| Crystal | Space group | Case | Theory | Remark | Result |
|---|---|---|---|---|---|
| MgZnS2 | P-4m2 | bands: hse06, direction: fastest, kelvin: 300, field: 100, length: 50 | ensemble Monte Carlo (on r2SCAN's valleys corrected by HSE06) | - | electron peak velocity v_peak 1.83 10⁷ cm/s; electric field to reach 90% of the maximum electron drift velocity 89 kV/cm; field E_p at the maximum of the electron velocity-field characteristic 120 kV/cm; drop in electron drift velocity from its peak to its value at twice the peak field 25 %; v_drift (electrons, F = 100 kV/cm) 1.76 10⁷ cm/s; mean electron energy ⟨E⟩ (F = 100 kV/cm) 0.200 eV |
| Mg₃Si₂Te₆ | R3̄ | bands: hse06, direction: fastest, kelvin: 300, field: 100, length: 50 | ensemble Monte Carlo (on r2SCAN's valleys corrected by HSE06) | - | electron peak velocity v_peak 1.21 10⁷ cm/s; electric field to reach 90% of the maximum electron drift velocity 37 kV/cm; field E_p at the maximum of the electron velocity-field characteristic 48 kV/cm; drop in electron drift velocity from its peak to its value at twice the peak field 35 %; v_drift (electrons, F = 100 kV/cm) 0.76 10⁷ cm/s; mean electron energy ⟨E⟩ (F = 100 kV/cm) 0.505 eV |
| Al₄SbAs₃ | P4̄3m | bands: hse06, direction: fastest, kelvin: 300, field: 100, length: 50, deformation: 0.5 | ensemble Monte Carlo (on r2SCAN's valleys corrected by HSE06, with an input set by hand) | with an input chosen by hand | electron peak velocity v_peak 1.73 10⁷ cm/s; electric field to reach 90% of the maximum electron drift velocity 22 kV/cm; drop in electron drift velocity from its peak to its value at twice the peak field 19 %; v_drift (electrons, F = 100 kV/cm) 1.22 10⁷ cm/s; mean electron energy ⟨E⟩ (F = 100 kV/cm) 1.013 eV; average electron velocity over the first 50 nm at 100 kV/cm 2.60 10⁷ cm/s |
| Al₂Ag₂Te₃Se | C2 | bands: r2scan, direction: fastest, kelvin: 300, field: 100, length: 50 | Monte Carlo on r2SCAN's valleys | - | electron peak velocity v_peak 1.60 10⁷ cm/s; electric field to reach 90% of the maximum electron drift velocity 17 kV/cm; field E_p at the maximum of the electron velocity-field characteristic 23 kV/cm; drop in electron drift velocity from its peak to its value at twice the peak field 28 %; v_drift (electrons, F = 100 kV/cm) 0.74 10⁷ cm/s; mean electron energy ⟨E⟩ (F = 100 kV/cm) 0.613 eV |
| BeGeAs2 | I-42d | bands: hse06, direction: fastest, kelvin: 300, field: 100, length: 50, height: 0.6 | ensemble Monte Carlo (on r2SCAN's valleys corrected by HSE06, with an input set by hand) | with an input chosen by hand | electron peak velocity v_peak 0.78 10⁷ cm/s; electric field to reach 90% of the maximum electron drift velocity 23 kV/cm; drop in electron drift velocity from its peak to its value at twice the peak field 10 %; v_drift (electrons, F = 100 kV/cm) 0.68 10⁷ cm/s; mean electron energy ⟨E⟩ (F = 100 kV/cm) 0.305 eV; average electron velocity over the first 50 nm at 100 kV/cm 1.11 10⁷ cm/s |
| BiLaO₄ | Cmc2₁ | bands: hse06, direction: fastest, kelvin: 300, field: 300, length: 50 | ensemble Monte Carlo (on r2SCAN's valleys corrected by HSE06) | with imaginary phonons left out | electron peak velocity v_peak 1.42 10⁷ cm/s; electric field to reach 90% of the maximum electron drift velocity 350 kV/cm; v_drift (electrons, F = 300 kV/cm) 1.21 10⁷ cm/s; mean electron energy ⟨E⟩ (F = 300 kV/cm) 0.098 eV; average electron velocity over the first 50 nm at 300 kV/cm 1.18 10⁷ cm/s; Monte Carlo electron mobility along the field 93 cm²/Vs |